crystal, space group, system, theory, result
Sr2PdH4, "I4/mmm, tetragonal", -, DFT (LDA), average volume per atom 13.8 Å³ per atom
Sr2In3Ge2, "C2/m, monoclinic", -, DFT-r2SCAN, elastic modulus c46 2.3 GPa
MAX-phase Ta2GaC, -, [1-100] axis strained uniaxially by +2.25%, DFT-PBEsol, electronic DOS in a window of about ±0.2 eV centered on the Fermi energy 0.396 states/eV per atom; energy relative to the unstrained structure 5.469 meV atom⁻¹; applied uniaxial stress (σ > 0 for tension) 5.586 GPa
MgCo2, Fd-3m, spins up-up-down-down, EV93, net magnetic moment μ 0.00 μB/atom
W2RhPt5, "Amm2, orthorhombic", -, DFT-r2SCAN, worst-axis ρ0λ 43.7 ×10⁻¹⁶ Ω m²
RbInTe, "Cmcm, orthorhombic", -, r²SCAN+rVV10, mean Bader charge on rubidium atoms 0.76 e; mean Bader charge on indium atoms 0.30 e; mean Bader charge on tellurium atoms -1.06 e
scheelite-type LuVO4, -, substitutional Cr on the Lu site, r²SCAN with HSE06 band edges, 300 K emission peak width (FWHM) for capture of a CBM electron by the +1 charge state 0.65 eV
Ag2AuZn3, "R-3m, rhombohedral", -, MACE-MPA-0 (machine-learned potential), compression modulus 88 GPa